Computed values

GFN1-xTB (tight binding) run on zinc-blende SiGe (F4̄3m, No. 216) finished: conventional cell volume = 185.1 Å³, number of formula units Z = 4